{"compound": "BiSi2O4", "space_group": "#5", "method": "r²SCAN+rVV10", "remark": "the magnetic order is undecided", "magnetization [T]": 0.01, "absolute value of the spin polarization at E_F [%]": 6, "energy of the lowest non-ferromagnetic order relative to the ferromagnetic state [meV per magnetic atom]": 0.0}
{"compound": "VNi4Pt4", "space_group": "#139", "method": "r²SCAN", "magnetization [T]": 0.25, "spin polarization at the Fermi level [%]": -54}
{"compound": "CuNiF4", "space_group": "Cmmm", "method": "r²SCAN+U", "magnetization [T]": 0.17}
{"compound": "Ba7Au4Zn", "space_group": "#8", "method": "r²SCAN", "magnetization [T]": 0.004, "spin polarization at the Fermi level [%]": 5}
{"compound": "La2Fe9Al", "space_group": "#65", "method": "r²SCAN", "magnetization [T]": 1.27, "spin polarization at the Fermi level [%]": -65}
{"compound": "RbMnUS3", "space_group": "#63", "method": "r²SCAN+rVV10", "magnetization [T]": 0.15, "spin polarization at the Fermi level [%]": -100}
{"compound": "HgNpS2", "space_group": "P-3m1", "method": "r²SCAN+rVV10", "magnetization [T]": 0.31}
{"compound": "Mn2P5O16", "space_group": "P2/c", "method": "r²SCAN+U", "magnetization [T]": 0.27}